DFT results

Crystal & Symmetry & Theory & Mean distance from Ag to its 2 nearest neighbours [Å] \\
\hline
SrAgAuSnS4 & C2 & r²SCAN & 2.455 \\